DFT results

DFT (PBEsol) run on InB3N4 in P-43m finished: softest optical mode frequency at q = 0 (negative if unstable) = 271.3 cm^-1, average ε∞ = 5.662, directionally averaged linear coefficient of thermal expansion (CTE) at 300 K = 4.719 ×10⁻⁶ K⁻¹, average Grüneisen parameter at 300 K = 1.376, heat capacity Cp at 300 K = 110.64 J/(mol K), entropy at 298.15 K = 76.864 J/(mol K)
DFT (r2SCAN) run on V₅W₂Mo₄ in No. 12 finished: E above hull = 27 meV/atom, cohesive energy Ec = 5.71 eV/atom, density of states at the Fermi level = 0.70 per eV per atom, band-structure Sommerfeld coefficient γ_band = 18.3 mJ/(mol K²), mass per unit volume = 10.43 g cm⁻³, ΔHf (incl. SOC) = -0.089 eV/atom
DFT (r2SCAN) run on Rh₂PtGe₄ in No. 12 finished: E above hull = 65 meV/atom, cohesive energy Ec = 5.01 eV/atom, density of states at the Fermi level = 0.33 per eV per atom, band-structure Sommerfeld coefficient γ_band = 5.46 mJ/(mol K²), mass per unit volume = 9.99 g cm⁻³, ΔHf (incl. SOC) = -0.415 eV/atom
PET-OMAD-S (machine-learned potential) run on Nb₆RhPt in No. 200 finished: directionally averaged linear coefficient of thermal expansion (CTE) at 300 K = 7.390 ×10⁻⁶ K⁻¹, average Grüneisen parameter at 300 K = 1.777, heat capacity Cp at 300 K = 194.32 J/(mol K), entropy at 298.15 K = 295.20 J/(mol K)
r²SCAN+rVV10 run on a-TiO₂-Bi₂O₃ (molar ratio 76.5:23.5) (remark: a learned potential made the glass) finished: vibrational entropy at 300 K = 2.59 k_B per atom, vibrational zero-point energy = 65.3 meV/atom
DFT (r2SCAN) run on ThRu₂Ge₂ in No. 139 finished: E above hull = 0.0 meV/atom, cohesive energy Ec = 6.00 eV/atom, density of states at the Fermi level = 0.45 per eV per atom, band-structure Sommerfeld coefficient γ_band = 5.35 mJ/(mol K²), mass per unit volume = 10.56 g cm⁻³, ΔHf (incl. SOC) = -0.745 eV/atom
DFT (r2SCAN) run on CsBeF₃ in No. 62 finished: vibrational entropy at 50 K = 27.5 J/(mol K), vibrational entropy at 100 K = 60.5 J/(mol K), vibrational entropy at 200 K = 110.0 J/(mol K), vibrational entropy at 298 K = 146.0 J/(mol K), vibrational entropy at 600 K = 221.0 J/(mol K), vibrational entropy at 1000 K = 281.5 J/(mol K)
DFT (r2SCAN) run on CaB₅O₇F₃ in No. 36 finished: vibrational entropy at 50 K = 13 J/(mol K), vibrational entropy at 100 K = 50 J/(mol K), vibrational entropy at 200 K = 130 J/(mol K), vibrational entropy at 298 K = 205 J/(mol K), vibrational entropy at 600 K = 395 J/(mol K), vibrational entropy at 1000 K = 571 J/(mol K)
DFT (r2SCAN) run on Mg₄IrPd₃ in No. 123 finished: E above hull = 0.0 meV/atom, cohesive energy Ec = 3.93 eV/atom, density of states at the Fermi level = 0.24 per eV per atom, band-structure Sommerfeld coefficient γ_band = 4.64 mJ/(mol K²), mass per unit volume = 8.24 g cm⁻³, ΔHf (incl. SOC) = -0.634 eV/atom
DFT (r2SCAN) run on Ti4CrMn5 in P4/mmm finished: E above hull = 11 meV/atom, cohesive energy Ec = 3.94 eV/atom, density of states at the Fermi level = 0.82 per eV per atom, band-structure Sommerfeld coefficient γ_band = 19.3 mJ/(mol K²), mass per unit volume = 6.17 g cm⁻³
r²SCAN+rVV10 run on AgPb₂Cl₆ in No. 136 finished: E above hull = 86 meV/atom, cohesive energy Ec = 3.00 eV/atom, density of states at the Fermi level = 0.61 per eV per atom, band-structure Sommerfeld coefficient γ_band = 12.96 mJ/(mol K²), mass per unit volume = 4.66 g cm⁻³, ΔHf (incl. SOC) = -1.015 eV/atom
r²SCAN+rVV10, harmonic run on LaIn3S6 in P21/m finished: ratio of the frequencies just above and just below the lowest phonon gap in r2SCAN (1 for a gapless spectrum) = 1, r2SCAN-calculated energy of zero-point motion = 34.3 meV/atom, r2SCAN vibrational entropy at 298 K = 325 J/(mol K)